Calculated properties

Formula  Space group  Method  Result
Pd  Fm-3m  vdW-DF-cx  cell volume V 58.65 Å³; number of atoms in the cell 4
α-quartz germanium dioxide  #152  PET-OMAD-S (machine-learned potential)  unit cell volume (9 atoms) 122.4 Å³
orthorhombic Pb₂AlNbO₆  #25  PET-MAD-S 1.6 (machine-learned potential)  volume of the conventional unit cell (Z = 1) 122.8 Å³; volume per atom 12.28 Å³
triclinic CaAs₃  #2  r2SCAN meta-GGA  conventional cell volume (8 atoms) 187.4 Å³; volume per atom 23.42 Å³